First-principles data

rev-vdW-DF2 gives Si5C7 [Amm2] a unit-cell volume of 309.9 Å³, a number of formula units Z of 2 and a volume per atom of 12.91 Å³.
LDA predicts that macedonite (lead titanium oxide) (remark: doubtful: it relaxed to a cell whose proportions differ from the given one's by over 8%) has a unit-cell volume of 60.24 Å³, a number of formula units Z of 1 and a volume per atom of 12.05 Å³.
r2SCAN-L predicts that TiAs (titanium monoarsenide) [No. 194] has a unit-cell volume (Z = 4) of 139.1 Å³.
r2SCAN predicts that Li5NCl2 [P-3m1] has a unit-cell volume (Z = 1) of 109.6 Å³.
r2SCAN+rVV10 predicts that PtGa2SiS6 [P-4] has a unit-cell volume of 425.8 Å³ and a number of formula units Z of 2.
PET-MAD-S 1.6 (machine-learned potential) gives Cu4Cd2SiGeSe4Te4 [P1] a unit-cell volume (16 atoms) of 407.1 Å³.
HSEsol gives monoclinic molybdenum(IV) oxide [No. 14] a unit-cell volume of 128.0 Å³ and a number of atoms in the cell of 12.
LAK predicts that Ga2Sn2S5 [Pna21] has a unit-cell volume (36 atoms) of 924.8 Å³.
r2SCANh predicts that MnVO3 [No. 2] has a unit-cell volume (10 atoms) of 104.5 Å³.
r2SCAN gives Cd4S2SeTe [No. 8] a unit-cell volume of 457.3 Å³, a number of formula units Z of 2 and a volume per atom of 28.58 Å³.
HISS+SOC gives La3CuSiSe7 [No. 173] a unit-cell volume of 611.3 Å³ and a number of formula units Z of 2.
r2SCAN+rVV10 gives SrSn2Se5 [No. 56] a unit-cell volume of 879.7 Å³, a number of formula units Z of 4 and a volume per atom of 27.49 Å³.